Computed values

formula  symmetry  system  theory  surface energy σ [J/m^2]
AlIr2Mn3  Fd-3m  (311)-oriented surface  DFT (r2SCAN)  1.92
Zr3Y4O12  P-1  (01-2)-oriented surface  DFT (r2SCAN)  0.99
SnIn8O8  Fm-3m  (331)-oriented surface  DFT (r2SCAN)  0.50
Ga2PbTe2Se2  Cccm  (023)-oriented surface  r2SCAN+rVV10  0.36